DFT results

We ran PET-OMat-S (machine-learned potential) on Ca4Pd4LiZn (No. 12) and found that its cell volume V is 439.3 Å³ and its number of atoms in the cell is 20.

When SrAlSiN3 (No. 9) is calculated with PBE, the unit cell volume (24 atoms) is 299.8 Å³ and the volume per atom is 12.49 Å³.

When Cs6CoZnCl10 (No. 121) is calculated with PET-OMat-S (machine-learned potential), the cell volume (Z = 2) is 1318 Å³.

When Cd3Pb3Se2Te4 (No. 8) is calculated with MACE-MPA-0 (machine-learned potential), the unit-cell volume (Z = 2) is 868.0 Å³.